Simulation summary

1. HgIn4As4Se (space group R3m), Hg on In's site, site 3a at 0 0 0.6, in the growth that favours it most: r2SCAN+rVV10 with HSE06 band edges formation energy with Fermi level at valence band top (charge +1) 1.73 eV, formation energy with Fermi level at valence band top (charge 0) 0.97 eV, formation energy with Fermi level at valence band top (charge -1) 1.00 eV
2. pyrite-type tin dioxide, N_O, at the allowed chemical potentials that minimize its formation energy: r2SCAN with HSE06 band edges (remark: further charges may be stable) formation energy with Fermi level at valence band top (charge +3) -1.19 eV, formation energy with Fermi level at valence band top (charge +2) 0.07 eV, formation energy with Fermi level at valence band top (charge +1) 1.16 eV, formation energy with Fermi level at valence band top (charge 0) 2.91 eV, formation energy with Fermi level at valence band top (charge -1) 5.54 eV
3. tetragonal strontium stannate (space group I4/mcm), Sr_Sn, at the allowed chemical potentials that minimize its formation energy: r2SCAN with HSE06 band edges (remark: further charges may be stable) formation energy with Fermi level at valence band top (charge 0) 5.46 eV, formation energy with Fermi level at valence band top (charge -1) 5.62 eV, formation energy with Fermi level at valence band top (charge -2) 7.18 eV
4. Rb2Hg3S4 (space group Ibam), Ba on Rb's site, in the growth that favours it most: r2SCAN+rVV10 with HSE06 band edges formation energy with Fermi level at valence band top (charge +1) -0.94 eV, formation energy with Fermi level at valence band top (charge -1) 3.63 eV
5. CaMgGe (space group Pnma), La_Ca, at the allowed chemical potentials that minimize its formation energy: r2SCAN with HSE06 band edges (remark: further charges may be stable) formation energy with Fermi level at valence band top (charge +1) 0.05 eV, formation energy with Fermi level at valence band top (charge 0) 0.33 eV
6. stannite copper zinc germanium selenide, V_Cu, at the allowed chemical potentials that minimize its formation energy: r2SCAN with HSE06 band edges formation energy with Fermi level at valence band top (charge 0) 0.60 eV, formation energy with Fermi level at valence band top (charge -1) 0.64 eV
7. zinc-blende gallium arsenide, Na_Ga, at the allowed chemical potentials that minimize its formation energy: r2SCAN with HSE06 band edges (remark: further charges may be stable) formation energy with Fermi level at valence band top (charge 0) 2.55 eV, formation energy with Fermi level at valence band top (charge -1) 2.87 eV, formation energy with Fermi level at valence band top (charge -2) 3.55 eV
8. MgZnS₂ (space group P4̄m2), V_Zn, at the allowed chemical potentials that minimize its formation energy: r2SCAN with HSE06 band edges (remark: further charges may be stable) formation energy with Fermi level at valence band top (charge -2) 5.70 eV
9. Ga3AlP4 (space group I-42m), Al on Ga's site, site 2a at 0 0 0, in the growth that favours it most: r2SCAN with HSE06 band edges formation energy with Fermi level at valence band top (charge 0) -0.01 eV
10. orthorhombic bismuth metasilicate (space group Cmc2₁), V_O, 8b position, fractional coordinates 0.25, 0.49, 0.22, optimal growth conditions for forming the defect: r2SCAN with HSE06 band edges (remark: further charges may be stable) formation energy with Fermi level at valence band top (charge +2) -3.51 eV, formation energy with Fermi level at valence band top (charge +1) -0.77 eV, formation energy with Fermi level at valence band top (charge 0) 1.63 eV
11. wurtzite AlSb (space group P63mc), Mg on Al's site, in the growth that favours it most: r2SCAN+rVV10 with HSE06 band edges formation energy with Fermi level at valence band top (charge 0) 0.88 eV, formation energy with Fermi level at valence band top (charge -1) 0.94 eV
12. La₄Si₂O₇S₃ (space group I4₁/amd), V_O, 16h site at (0, 0.03, 0.17), under the most favorable growth conditions for the defect: r2SCAN with HSE06 band edges (remark: further charges may be stable) formation energy with Fermi level at valence band top (charge +2) -2.47 eV, formation energy with Fermi level at valence band top (charge +1) -0.21 eV, formation energy with Fermi level at valence band top (charge 0) 1.34 eV
13. AgCuHgSiS₄ (space group I4̄), Eu_Hg, at the allowed chemical potentials that minimize its formation energy: r2SCAN with HSE06 band edges formation energy with Fermi level at valence band top (charge +1) -0.13 eV, formation energy with Fermi level at valence band top (charge 0) 0.58 eV, formation energy with Fermi level at valence band top (charge -1) 2.44 eV
14. AgHg₂InSe₄ (space group Cm), V_Se, at (0.82, 0, 0.81) on Wyckoff site 2a, growth optimized to form this defect: r2SCAN+rVV10 with HSE06 band edges formation energy with Fermi level at valence band top (charge +2) 0.60 eV, formation energy with Fermi level at valence band top (charge 0) 0.43 eV, formation energy with Fermi level at valence band top (charge -1) 1.27 eV
15. TiSn7O16 (space group Immm), F on O's site, site 8l at 0 0.19 0.12, in the growth that favours it most: r2SCAN with HSE06 band edges (remark: further charges may be stable) formation energy with Fermi level at valence band top (charge +1) -2.65 eV, formation energy with Fermi level at valence band top (charge 0) 0.10 eV
16. BaSn2O3 (space group C2/c), Co on Sn's site, in the growth that favours it most: r2SCAN with HSE06 band edges (remark: further charges may be stable) formation energy with Fermi level at valence band top (charge +2) 1.91 eV, formation energy with Fermi level at valence band top (charge 0) 1.25 eV, formation energy with Fermi level at valence band top (charge -1) 2.69 eV
17. LiBeN (space group P2₁/c), Si_N, at the allowed chemical potentials that minimize its formation energy: r2SCAN with HSE06 band edges formation energy with Fermi level at valence band top (charge +3) -0.28 eV, formation energy with Fermi level at valence band top (charge +2) 1.77 eV, formation energy with Fermi level at valence band top (charge 0) 5.03 eV, formation energy with Fermi level at valence band top (charge -1) 7.57 eV
18. CdZnS2 (space group P-4m2), Cd vacancy, in the growth that favours it most: r2SCAN with HSE06 band edges (remark: further charges may be stable) formation energy with Fermi level at valence band top (charge +4) 1.79 eV, formation energy with Fermi level at valence band top (charge +2) 1.19 eV, formation energy with Fermi level at valence band top (charge 0) 2.42 eV, formation energy with Fermi level at valence band top (charge -1) 3.16 eV, formation energy with Fermi level at valence band top (charge -2) 4.34 eV
19. HgZn₂Te₃ (space group Cc), La_Hg, at the allowed chemical potentials that minimize its formation energy: r2SCAN+rVV10 with HSE06 band edges (remark: further charges may be stable) formation energy with Fermi level at valence band top (charge +1) 1.28 eV, formation energy with Fermi level at valence band top (charge 0) 2.62 eV, formation energy with Fermi level at valence band top (charge -1) 3.91 eV
20. Na₂CaZrSi₂O₇F₂ (space group P2₁/c), V_F, crystallographic site 4e at (0.13, 0.61, 0.52), synthesis conditions most favoring the defect: r2SCAN with HSE06 band edges (remark: further charges may be stable) formation energy with Fermi level at valence band top (charge +1) -3.66 eV, formation energy with Fermi level at valence band top (charge 0) 1.68 eV
21. vanadium pentoxide (V₂O₅) (space group Pnma), Liᵢ, assuming phase equilibrium with the bulk decomposition products: r2SCAN+rVV10 with HSE06 band edges (remark: further charges may be stable) formation energy with Fermi level at valence band top (charge +1) -2.43 eV, formation energy with Fermi level at valence band top (charge 0) 0.65 eV
22. BaY₄Si₅O₁₇ (space group P2₁/m), F_O, Wyckoff position 4f (0.36, 0.67, 0.7), growth conditions most favorable for the defect: r2SCAN with HSE06 band edges formation energy with Fermi level at valence band top (charge +1) -3.18 eV, formation energy with Fermi level at valence band top (charge 0) 2.64 eV, formation energy with Fermi level at valence band top (charge -1) 6.69 eV
23. CeHf₃O₈ (space group P1̄), V_Ce, at the allowed chemical potentials that minimize its formation energy: r2SCAN with HSE06 band edges formation energy with Fermi level at valence band top (charge +3) 2.60 eV, formation energy with Fermi level at valence band top (charge +1) 4.59 eV, formation energy with Fermi level at valence band top (charge 0) 5.73 eV, formation energy with Fermi level at valence band top (charge -1) 7.21 eV, formation energy with Fermi level at valence band top (charge -2) 9.23 eV
24. Y₂OS₂ (space group P2₁/c), N_O, at the allowed chemical potentials that minimize its formation energy: r2SCAN with HSE06 band edges formation energy with Fermi level at valence band top (charge +3) 0.03 eV, formation energy with Fermi level at valence band top (charge +2) 0.24 eV, formation energy with Fermi level at valence band top (charge +1) 0.66 eV, formation energy with Fermi level at valence band top (charge -1) 2.53 eV